1. tetragonal Ir3RhY2P4 in P-4m2, No. 115: DFT (r2SCAN) Y 4d projected DOS at the Fermi level (states/eV per Y atom) 0.46, Rh 4d projected DOS at the Fermi level (states/eV per Rh atom) 0.73, Ir 5d projected DOS at the Fermi level (states/eV per Ir atom) 0.39, P 3p projected DOS at the Fermi level (states/eV per P atom) 0.23
2. monoclinic BaCsAs3 in C2/m, No. 12: r2SCAN+rVV10 formation energy from the elements -0.85 eV per atom
3. orthorhombic Ag2S in Cmcm, No. 63: hybrid DFT (HSE06) computed smallest direct gap 2.11 eV; vs measured: Ag2S (P21/c): band gap 1.0 eV (300 K)
4. zinc-blende InP in F-43m, Ga on P's site: hybrid DFT (HSE06) (remark: Ga_P(+1) can rearrange into a lower defect) total spin moment for q = +1 3 μB
5. trigonal Sn3Si4C5 in P3m1, No. 156: MS-B86bl (remark: doubtful: it includes the strain energy of another functional's geometry) formation energy from the elements 0.91 eV per atom
6. hexagonal Hf4GeSiC2 in P-6m2, No. 187: DFT (r2SCAN) unscreened Drude plasma energy 4.85 eV, minimum unscreened plasma energy over polarizations 4.17 eV, lowest plasmon energy 19.98 eV, solar absorptance α_s (opaque) 45 %, visible light transmittance of a 10 nm film 23 %, energy width ΔE of the hyperbolic window 0.00 eV
7. tetragonal Mn2CaSi2C in P4/mmm, No. 123: DFT (r2SCAN) average Bader volume of Ca 12.5 Å^3, average Bader volume of Mn 10.8 Å^3, average Bader volume of Si 20.0 Å^3, average Bader volume of C 11.8 Å^3
8. orthorhombic Sn2Cs2O3 in Pnma, No. 62, 119Sn nuclear gamma resonance (NGR) spectrum: r2SCAN+rVV10 mean isomer shift δ with respect to CaSnO3 or SnO2 2.08 mm/s
9. O3-ScNaO2, wavelength: 589: HSE06 with independent particles α at 589 nm based on the HSE06 electronic structure 0 per μm, HSE06 high-frequency dielectric constant in the independent-particle approximation 3.27, HSE06 Abbe number 42.2
10. orthorhombic SnRh2Ce in Amm2, No. 38: DFT (r2SCAN) absorption cross section per unit volume of a small sphere in water from 400 to 700 nm 9.6 μm²/μm³, absorption cross section per unit volume of a small sphere in water from 700 to 1350 nm 2.9 μm²/μm³
11. Cs5Pb2S4 in C2/m: r2SCAN+rVV10 reflectance (λ = 450 nm) 18 %, reflectance (λ = 550 nm) 18 %, reflectance (λ = 633 nm) 19 %, reflectance (λ = 650 nm) 19 %
12. BiCoIrO6 in P42nm: r2SCAN+U √⟨u²⟩ per Cartesian component for Bi at 298 K 0.061 Å, √⟨u²⟩ per Cartesian component for Co at 298 K 0.067 Å, √⟨u²⟩ per Cartesian component for Ir at 298 K 0.052 Å, √⟨u²⟩ per Cartesian component for O at 298 K 0.082 Å
13. chlorine in an interstitial site at the interface between SiO2 and Si(001), rough-interface model, 1.69×10¹⁴/cm²: DFT (r2SCAN) (remark: another sort of site lies lower; a lone dopant may differ; an idealized interface; this method failed its lab check) energy of segregation from the silicon interior to the interface -2.52 eV, dopant-induced potential step at the SiO2/Si interface (positive when SiO2 bands rise relative to Si) -0.34 eV
14. CuNCO in Cmcm: r2SCAN+D4 (remark: without LO-TO splitting) highest phonon wavenumber at q = 0 (without LO–TO splitting) 2156 cm-1
15. Sc (0001) on BaF2 (111) (fluorite structure): r2SCAN+rVV10 with HSE06 band edges Schottky barrier Φ_n 1.64 eV
16. BaAg2SiSe4 in I222: r2SCAN+rVV10 elastic modulus c11 98.9 GPa, elastic modulus c12 46.6 GPa, elastic modulus c13 33.5 GPa, elastic modulus c22 53.3 GPa, elastic modulus c23 26.1 GPa, elastic modulus c33 52.3 GPa